Simulation summary

formula, symmetry, system, functional, remark, result
Ta4MoS2, I4/mmm, -, r²SCAN+rVV10, -, volume 16.6 Å³/atom
FeCo2Pt6, Fmmm, -, DFT-r2SCAN, -, nearest neighbours (Co–Pt) 2.64 Å; nearest neighbours (Fe–Pt) 2.64 Å
SrMgZn, P4/nmm, -, DFT-r2SCAN, -, colour CIELAB (L*) 87; colour CIELAB (a*) -4; colour CIELAB (b*) 10; colour CIELAB (C*) 11
Cr2AlC MAX phase, P63/mmc, dilute Ge solute, DFT-r2SCAN, it replaces Al, heat of solution at saturation 0.08 eV; change of volume -0.6 Å³ per solute atom
Cu2Ga2Se3S, C2, Ga vacancy, r²SCAN with HSE06 band edges, further charges may be stable, transition level above valence band (-1/-2) 0.39 eV; transition level below conduction band (-1/-2) 1.15 eV; transition level above valence band (-2/-3) 0.75 eV; transition level below conduction band (-2/-3) 0.79 eV
Pb(OH)I, Pnma, "I vacancy, in equilibrium with the phases into which the crystal would decompose", r²SCAN with HSE06 band edges, -, formation energy with Fermi level in mid gap 0.52 eV
AgCuOS, P21/m, -, DFT-r2SCAN, -, quadrupole coupling size (S) 7.09 MHz; highest NQR line (S) 3.56 MHz
Ba2RhZn4, I4/mmm, -, DFT-r2SCAN, -, nearest neighbours (Rh–Zn) 2.37 Å; nearest neighbours (Ba–Zn) 3.44 Å